Simulation summary

Q: What does r2SCAN+rVV10 give for C16H13BrO2S [P-1, triclinic]?
A: The electrons per atom (filled shells, C 2p) is 2.8, the band centre from the valence band top (filled shells, C 2p) is -5.06 eV, the electrons per atom (filled shells, H 1s) is 0.7, the band centre from the valence band top (filled shells, H 1s) is -5.83 eV, the electrons per atom (filled shells, O 2p) is 4.5 and the band centre from the valence band top (filled shells, O 2p) is -4.21 eV.

Q: What does r2SCAN give for YbPt [Pnma, orthorhombic]?
A: The electrons per atom (filled shells, Yb 5d) is 1.8, the band centre from the Fermi level (filled shells, Yb 5d) is -2.96 eV, the electrons per atom (filled shells, Yb 4f) is 13.5, the band centre from the Fermi level (filled shells, Yb 4f) is -0.84 eV, the electrons per atom (filled shells, Pt 5d) is 9.1 and the band centre from the Fermi level (filled shells, Pt 5d) is -3.08 eV.

Task: estimate the r2SCAN result for HfTa4Ir5 [P4/mmm, tetragonal].
Answer: electrons per atom (filled shells, Hf 5d) 3.1, band centre from the Fermi level (filled shells, Hf 5d) -3.08 eV, electrons per atom (filled shells, Ta 5d) 3.9, band centre from the Fermi level (filled shells, Ta 5d) -3.01 eV, electrons per atom (filled shells, Ir 5d) 7.9 and band centre from the Fermi level (filled shells, Ir 5d) -3.43 eV

Q: What does r2SCAN give for Zr8C2O [C2/m, monoclinic]?
A: The electrons per atom (filled shells, Zr 4d) is 2.9, the band centre from the Fermi level (filled shells, Zr 4d) is -1.62 eV, the electrons per atom (filled shells, C 2p) is 3.3, the band centre from the Fermi level (filled shells, C 2p) is -2.94 eV, the electrons per atom (filled shells, O 2p) is 4.9 and the band centre from the Fermi level (filled shells, O 2p) is -6.87 eV.

Task: estimate the r2SCAN+rVV10 result for RbHgBrF2 [P21/m].
Answer: electrons per atom (filled shells, Rb 4p) 6.0, band centre from the valence band top (filled shells, Rb 4p) -8.00 eV, electrons per atom (filled shells, Hg 5d) 9.9, band centre from the valence band top (filled shells, Hg 5d) -4.45 eV, electrons per atom (filled shells, Br 4p) 5.5 and band centre from the valence band top (filled shells, Br 4p) -1.02 eV

Q: What does r2SCAN give for Nb2RhPt [P4/mmm, tetragonal]?
A: The electrons per atom (filled shells, Nb 4d) is 4.2, the band centre from the Fermi level (filled shells, Nb 4d) is -2.46 eV, the electrons per atom (filled shells, Rh 4d) is 8.2, the band centre from the Fermi level (filled shells, Rh 4d) is -2.91 eV, the electrons per atom (filled shells, Pt 5d) is 8.8 and the band centre from the Fermi level (filled shells, Pt 5d) is -4.15 eV.

Task: estimate the r2SCAN result for Pd5AuGe [P4/mmm, tetragonal].
Answer: electrons per atom (filled shells, Ge 4p) 2.5 and band centre from the Fermi level (filled shells, Ge 4p) -4.36 eV

Q: What does r2SCAN+U give for CaV3(P2O7)2 [P21/c, monoclinic]?
A: The electrons per atom (filled shells, V 3d) is 3.5, the band centre from the valence band top (filled shells, V 3d) is -0.86 eV, the electrons per atom (filled shells, P 3p) is 1.0, the band centre from the valence band top (filled shells, P 3p) is -7.98 eV, the electrons per atom (filled shells, O 2p) is 4.9 and the band centre from the valence band top (filled shells, O 2p) is -5.84 eV.

Task: estimate the r2SCAN result for NbRuIrPt [Pmmm, orthorhombic].
Answer: electrons per atom (filled shells, Pt 5d) 8.7 and band centre from the Fermi level (filled shells, Pt 5d) -4.46 eV

Q: What does r2SCAN+rVV10 give for K4SnSe4 [Pnma, orthorhombic]?
A: The electrons per atom (filled shells, K 3p) is 6.0, the band centre from the valence band top (filled shells, K 3p) is -13.21 eV, the electrons per atom (filled shells, Sn 5s) is 1.2, the band centre from the valence band top (filled shells, Sn 5s) is -7.38 eV, the electrons per atom (filled shells, Sn 5p) is 2.2 and the electrons per atom (filled shells, Se 4p) is 5.0.

Task: estimate the r2SCAN+rVV10 result for C4H2Cl2N2 [P21/c, monoclinic].
Answer: electrons per atom (filled shells, C 2p) 2.5, band centre from the valence band top (filled shells, C 2p) -4.90 eV, electrons per atom (filled shells, H 1s) 0.7, band centre from the valence band top (filled shells, H 1s) -5.47 eV, electrons per atom (filled shells, N 2p) 3.7 and band centre from the valence band top (filled shells, N 2p) -3.50 eV

Q: What does r2SCAN give for RuSn4 [I4/mmm, tetragonal]?
A: The electrons per atom (filled shells, Ru 4d) is 7.6, the band centre from the Fermi level (filled shells, Ru 4d) is -2.34 eV, the electrons per atom (filled shells, Sn 5s) is 1.4, the band centre from the Fermi level (filled shells, Sn 5s) is -7.66 eV, the electrons per atom (filled shells, Sn 5p) is 2.5 and the band centre from the Fermi level (filled shells, Sn 5p) is -3.46 eV.

Task: estimate the r2SCAN+rVV10 result for Fr2NaLuI6 [Fm-3m].
Answer: electrons per atom (filled shells, Lu 5d) 1.9, electrons per atom (filled shells, Lu 4f) 14, band centre from the valence band top (filled shells, Lu 4f) -4.29 eV, electrons per atom (filled shells, I 5p) 5.5 and band centre from the valence band top (filled shells, I 5p) -1.25 eV

Q: What does r2SCAN+rVV10 give for La8As3NS3 [R-3m, rhombohedral]?
A: The electrons per atom (filled shells, As 4p) is 3.7, the band centre from the Fermi level (filled shells, As 4p) is -2.42 eV, the electrons per atom (filled shells, N 2p) is 4.0, the band centre from the Fermi level (filled shells, N 2p) is -3.05 eV, the electrons per atom (filled shells, S 3p) is 4.5 and the band centre from the Fermi level (filled shells, S 3p) is -4.42 eV.

Q: What does r2SCAN give for LaCoZn [C2/m, monoclinic]?
A: The electrons per atom (filled shells, Zn 3d) is 9.9 and the band centre from the Fermi level (filled shells, Zn 3d) is -7.18 eV.

Task: estimate the r2SCAN+rVV10 result for Ba2Pd5Sb4 [Fmmm, orthorhombic].
Answer: electrons per atom (filled shells, Sb 5p) 3.7 and band centre from the Fermi level (filled shells, Sb 5p) -3.37 eV

Task: estimate the r2SCAN result for BaCe2ZnS5 [I4/mcm, tetragonal].
Answer: electrons per atom (filled shells, Ba 5p) 6.0, band centre from the valence band top (filled shells, Ba 5p) -13.44 eV, electrons per atom (filled shells, Ce 5d) 1.8, electrons per atom (filled shells, Ce 4f) 1.2, band centre from the valence band top (filled shells, Ce 4f) -0.37 eV and electrons per atom (filled shells, Zn 3d) 10

Task: estimate the r2SCAN result for Zr2V4Ga3N3 [C2/c, monoclinic].
Answer: electrons per atom (filled shells, Ga 4p) 2.4, band centre from the Fermi level (filled shells, Ga 4p) -3.62 eV, electrons per atom (filled shells, N 2p) 4.1 and band centre from the Fermi level (filled shells, N 2p) -5.88 eV

Q: What does r2SCAN give for Co2Pd [I4/mmm, tetragonal]?
A: The electrons per atom (filled shells, Co 3d) is 7.7, the band centre from the Fermi level (filled shells, Co 3d) is -2.79 eV, the electrons per atom (filled shells, Pd 4d) is 9.3 and the band centre from the Fermi level (filled shells, Pd 4d) is -3.49 eV.

Task: estimate the r2SCAN result for Zn4B6O12S [I-43m, cubic].
Answer: electrons per atom (filled shells, Zn 3d) 9.9, band centre from the valence band top (filled shells, Zn 3d) -4.13 eV, electrons per atom (filled shells, B 2p) 1.1, band centre from the valence band top (filled shells, B 2p) -5.76 eV, electrons per atom (filled shells, O 2p) 5.0 and band centre from the valence band top (filled shells, O 2p) -3.26 eV

Q: What does r2SCAN+rVV10 give for CoSbTe3 [Pnma, orthorhombic]?
A: The electrons per atom (filled shells, Co 3d) is 8.0, the band centre from the Fermi level (filled shells, Co 3d) is -1.88 eV, the electrons per atom (filled shells, Sb 5s) is 1.9, the band centre from the Fermi level (filled shells, Sb 5s) is -9.37 eV, the electrons per atom (filled shells, Sb 5p) is 2.9 and the electrons per atom (filled shells, Te 5s) is 1.9.

Q: What does r2SCAN give for Y6PdCu5 [Cmmm, orthorhombic]?
A: The electrons per atom (filled shells, Y 4d) is 2.2, the band centre from the Fermi level (filled shells, Y 4d) is -2.02 eV, the electrons per atom (filled shells, Pd 4d) is 9.3, the band centre from the Fermi level (filled shells, Pd 4d) is -3.46 eV, the electrons per atom (filled shells, Cu 3d) is 9.7 and the band centre from the Fermi level (filled shells, Cu 3d) is -3.12 eV.

Task: estimate the r2SCAN result for FrSiH3 [Pnma, orthorhombic].
Answer: electrons per atom (filled shells, Si 3p) 2.9, band centre from the valence band top (filled shells, Si 3p) -2.41 eV, electrons per atom (filled shells, H 1s) 1.2 and band centre from the valence band top (filled shells, H 1s) -4.72 eV

Task: estimate the r2SCAN+rVV10 result for K4NaCuAs2 [P63/mmc, hexagonal].
Answer: electrons per atom (filled shells, As 4p) 4.7 and band centre from the valence band top (filled shells, As 4p) -1.16 eV

Task: estimate the r2SCAN+rVV10 result for PbAc2S4 [I-42d].
Answer: electrons per atom (filled shells, Pb 6s) 1.9, band centre from the valence band top (filled shells, Pb 6s) -6.40 eV, electrons per atom (filled shells, Pb 6p) 1.4, electrons per atom (filled shells, Ac 6d) 1.8, electrons per atom (filled shells, Ac 5f) 0.5 and band centre from the valence band top (filled shells, Ac 5f) -2.93 eV

Q: What does r2SCAN give for CsBaPO4 [P21/m, monoclinic]?
A: The electrons per atom (filled shells, O 2p) is 5.2 and the band centre from the valence band top (filled shells, O 2p) is -1.93 eV.

Q: What does r2SCAN give for BaCuIn3 [I4mm]?
A: The electrons per atom (filled shells, Ba 5p) is 5.9, the band centre from the Fermi level (filled shells, Ba 5p) is -13.62 eV, the electrons per atom (filled shells, Cu 3d) is 9.8, the band centre from the Fermi level (filled shells, Cu 3d) is -2.89 eV, the electrons per atom (filled shells, In 5s) is 1.3 and the band centre from the Fermi level (filled shells, In 5s) is -5.23 eV.

Q: What does r2SCAN give for Hf2Pt9Sb [P4/mmm, tetragonal]?
A: The electrons per atom (filled shells, Sb 5p) is 3.2 and the band centre from the Fermi level (filled shells, Sb 5p) is -5.77 eV.

Q: What does r2SCAN give for CaY5Ag4 [P4/mmm]?
A: The electrons per atom (filled shells, Y 4d) is 2.1, the band centre from the Fermi level (filled shells, Y 4d) is -1.65 eV, the electrons per atom (filled shells, Ag 4d) is 9.7 and the band centre from the Fermi level (filled shells, Ag 4d) is -5.25 eV.

Task: estimate the r2SCAN result for BaSr4Cu2N4 [P4/ncc, tetragonal].
Answer: electrons per atom (filled shells, Ba 5p) 6.0, band centre from the valence band top (filled shells, Ba 5p) -13.41 eV, electrons per atom (filled shells, Cu 3d) 9.5, band centre from the valence band top (filled shells, Cu 3d) -2.75 eV, electrons per atom (filled shells, N 2p) 4.7 and band centre from the valence band top (filled shells, N 2p) -1.72 eV

Q: What does r2SCAN give for Sc2CrTeO8 [Cmmm]?
A: The electrons per atom (filled shells, Te 5p) is 1.2, the band centre from the valence band top (filled shells, Te 5p) is -6.24 eV, the electrons per atom (filled shells, O 2p) is 5.0 and the band centre from the valence band top (filled shells, O 2p) is -3.07 eV.

Q: What does r2SCAN+rVV10 give for Cu3SeI [P1, triclinic]?
A: The electrons per atom (filled shells, Cu 3d) is 9.8, the band centre from the valence band top (filled shells, Cu 3d) is -2.90 eV, the electrons per atom (filled shells, Se 4p) is 4.8, the band centre from the valence band top (filled shells, Se 4p) is -4.50 eV, the electrons per atom (filled shells, I 5p) is 5.4 and the band centre from the valence band top (filled shells, I 5p) is -3.73 eV.